Calculated properties

HSE06 run on Ba2SmNbO6 (Fm-3m) (remark: 4f levels left out) finished: calculated minimum direct band gap = 4.47 eV
HSE06 run on monoclinic SrTh(PO4)2 (C2) finished: calculated minimum direct band gap = 7.05 eV, calculated band gap with SOC = 7.04 eV, calculated lowest direct bandgap including spin-orbit interaction = 7.07 eV
r2SCANh run on CrGeRuO6 (P42nm) finished: calculated minimum direct band gap = 1.01 eV, ρ = 6.02 g/cm³, signed distance to the hull of all other phases (positive above) = 10 meV atom⁻¹
HSE06 run on orthorhombic lead hydroxybromide (Pnma) finished: calculated minimum direct band gap = 4.16 eV, calculated band gap with SOC = 3.77 eV, calculated lowest direct bandgap including spin-orbit interaction = 3.79 eV
r2SCANh run on BeSiP2 (I-42d) finished: calculated minimum direct band gap = 1.93 eV, ρ = 2.47 g/cm³, signed distance to the hull of all other phases (positive above) = -156 meV atom⁻¹
HSE06 run on monoclinic PbPr2Si2S8 (Cc) (remark: 4f levels left out) finished: calculated minimum direct band gap = 3.26 eV, calculated band gap with SOC = 2.94 eV
r²SCAN run on monoclinic Li2SnGeS4 (Cm) finished: calculated minimum direct band gap = 2.43 eV
HSE06 run on trigonal PbGd2Br2 (P-3m1) finished: calculated minimum direct band gap = 0.81 eV
HSE06 run on hexagonal Li3Nb7O19 (P6_3) finished: calculated minimum direct band gap = 4.15 eV, calculated band gap with SOC = 4.04 eV, ρ = 4.83 g/cm³, signed distance to the hull of all other phases (positive above) = 65 meV atom⁻¹
r2SCAN+rVV10 run on tetragonal K7O2I2Br (I4/mmm) finished: calculated minimum direct band gap = 1.56 eV, calculated band gap with SOC = 1.56 eV
HSE06 run on monoclinic Rb3PrNd2S6 (C2/m) (remark: 4f levels left out) finished: calculated minimum direct band gap = 3.42 eV
HSE06 run on orthorhombic CsK2BS3 (Pmmn) finished: calculated minimum direct band gap = 3.82 eV, calculated band gap with SOC = 3.53 eV
HSE06 run on KNdO2 (P63/mmc) (remark: 4f levels left out) finished: calculated minimum direct band gap = 5.26 eV
HSE06 run on trigonal Pa(SO4)2Cl (P-3m1) finished: calculated minimum direct band gap = 3.36 eV, calculated band gap with SOC = 3.02 eV, calculated lowest direct bandgap including spin-orbit interaction = 3.15 eV
HSE06 run on tetragonal calcium tungstate finished: calculated minimum direct band gap = 5.71 eV
r2SCAN+rVV10 run on trigonal CsYZnBr6 (P312) finished: calculated minimum direct band gap = 3.95 eV